DFT results

Crystal  Symmetry  Functional  Result
SnCaSb2Br4  P21/m, no. 11  r2SCAN+rVV10, averaged at 300 K  mean hole mass 4.12 mₑ
tetragonal SrZrO3  I4/mcm  r2SCAN, averaged at 300 K  mean hole mass 2.56 mₑ
spinel MgGa2O4  Fd-3m  a calculation of effective masses (r2SCAN on HSE06's structure, without spin-orbit coupling)  mean hole mass 3.05 mₑ; density-of-states mass of the electrons 0.31 mₑ; electron mass in the lightest direction 0.31 mₑ; electron mass in the heaviest direction 0.31 mₑ; electrons' distance to the next band at their edge 2.86 eV; density-of-states mass of the holes 8.27 mₑ
Mg3In2O6  C2/m  a calculation of effective masses (r2SCAN on HSE06's structure, without spin-orbit coupling)  mean hole mass 2.51 mₑ; density-of-states mass of the electrons 0.31 mₑ; electron mass in the lightest direction 0.28 mₑ; electron mass in the heaviest direction 0.33 mₑ; electrons' distance to the next band at their edge 4.41 eV; density-of-states mass of the holes 4.31 mₑ
Hf2SeS5  Pm, no. 6  a calculation of effective masses (r2SCAN on HSE06+D3's structure, without spin-orbit coupling)  mean hole mass 1.10 mₑ; density-of-states mass of the electrons 2.45 mₑ; electron mass in the lightest direction 0.07 mₑ; electrons' distance to the next band at their edge 0.69 eV; density-of-states mass of the holes 2.50 mₑ; hole mass in the lightest direction 0.45 mₑ
germanium(II) bromide  P-3m1, no. 164  r2SCAN+D4, averaged at 300 K  mean hole mass 1.39 mₑ
InCaSeBr3  P3m1, no. 156  r2SCAN+rVV10, averaged at 300 K  mean hole mass 3.69 mₑ
CdGeP2  Pna21  r2SCAN, averaged at 300 K  mean hole mass 0.41 mₑ
HfSrN2  P63/mmc, no. 194  r2SCAN+rVV10, averaged at 300 K  mean hole mass 0.76 mₑ
Zn4CaO5  I-4, no. 82  r2SCAN, averaged at 300 K  mean hole mass 2.708 mₑ
TlSr2NbO6  R-3  a calculation of effective masses (r2SCAN on HSE06's structure, without spin-orbit coupling)  mean hole mass 1.26 mₑ; density-of-states mass of the electrons 0.92 mₑ; electron mass in the lightest direction 0.45 mₑ; electron mass in the heaviest direction 0.46 mₑ; electrons' distance to the next band at their edge 1.56 eV; density-of-states mass of the holes 4.58 mₑ
TiMn2S6  P-3m1, no. 164  r2SCAN+rVV10, averaged at 300 K  mean hole mass 0.83 mₑ
GaFeAg2Te4  P-4m2, no. 115  r2SCAN+rVV10, averaged at 300 K  mean hole mass 0.63 mₑ
NbSe2Br2  C2/m, no. 12  r2SCAN, averaged at 300 K  mean hole mass 1.95 mₑ
AgLi5As2  I-42d, no. 122  a calculation of effective masses (r2SCAN on HSE06's structure, without spin-orbit coupling)  mean hole mass 0.42 mₑ; density-of-states mass of the electrons 0.56 mₑ; electron mass in the lightest direction 0.38 mₑ; electron mass in the heaviest direction 0.66 mₑ; electrons' distance to the next band at their edge 0.05 eV; density-of-states mass of the holes 0.63 mₑ
WYSrNaO6  F-43m, no. 216  r2SCAN, averaged at 300 K  mean hole mass 2.34 mₑ
ArAs2  P63/mmc, no. 194  r2SCAN+D4, averaged at 300 K  mean hole mass 0.42 mₑ
Ge4TeSe3  P3m1, no. 156  r2SCAN+D4, averaged at 300 K  mean hole mass 0.61 mₑ
Mn4Se3S  P-43m, no. 215  r2SCAN+rVV10, averaged at 300 K  mean hole mass 4.95 mₑ
silver antimony diselenide  Fd-3m, no. 227  r2SCAN, averaged at 300 K  mean hole mass 0.36 mₑ
AgSeF5  Fmm2, no. 42  r2SCAN, averaged at 300 K  mean hole mass 2.38 mₑ
pyrochlore Y2Ge2O7  Fd-3m  r2SCAN, averaged at 300 K  mean hole mass 2.58 mₑ
LiCrSn2Se6  P-31m  r2SCAN+rVV10, averaged at 300 K  mean hole mass 0.98 mₑ
AuLuCs2I6  Fm-3m, no. 225  r2SCAN+rVV10, averaged at 300 K  mean hole mass 0.62 mₑ